## rhombohedral Bi2Te3
rev-vdW-DF2 results
unit cell volume (hexagonal axes, 15 atoms): 521.4 Å³
volume per atom: 34.76 Å³

## CoMoTa2 (Fm-3m)
PET-OMat-S (machine-learned potential) results
unit cell volume (Z = 4): 250.8 Å³

## AuHf2 (I4/mmm)
PBEsol results
unit cell volume: 118.4 Å³
number of formula units Z: 2
volume per atom: 19.73 Å³

## S (P3121)
PBE+D3(BJ) results
remark: doubtful
unit cell volume (3 atoms): 71.57 Å³

## chalcopyrite CdSnP2 (I-42d)
PET-OMAD-S (machine-learned potential) results
unit cell volume (Z = 4): 400.8 Å³
volume per atom: 25.05 Å³

## AgHfScSe4 (Pm)
HSE06 results
unit cell volume: 184.0 Å³
number of formula units Z: 1

## Cd2InLi2 (R3m)
PBEsol results
unit cell volume (hexagonal axes, Z = 3): 285.3 Å³
volume per atom: 19.02 Å³

## SrMgTaPt2 (I-4m2)
MACE-MPA-0 (machine-learned potential) results
unit cell volume (Z = 2): 219.6 Å³

## Pt2Rh3V3 (Immm)
r²SCAN results
unit cell volume (16 atoms): 222.1 Å³

## InN5SiZr2 (P4/ncc)
r²SCAN results
unit cell volume: 421.6 Å³
number of atoms in the cell: 36

## RbV2O5 (Pmmn)
PBEsol results
unit cell volume (Z = 2): 245.9 Å³

## MnNb2O6 (Pbcn)
r2SCAN+U results
unit cell volume: 425.2 Å³
number of atoms in the cell: 36

## Cu2F6Ti (P-31m)
PBEsol results
unit cell volume: 104.9 Å³
number of atoms in the cell: 9

## HfInZn2 (P4/mmm)
r²SCAN results
unit cell volume (4 atoms): 70.88 Å³

## CoNi2Sc4 (R-3m)
r²SCAN results
unit cell volume (hexagonal axes): 365.2 Å³
number of atoms in the cell: 21

## C17H15BrO3S (P-1)
r2SCAN+rVV10 results
unit cell volume: 731.1 Å³
number of formula units Z: 2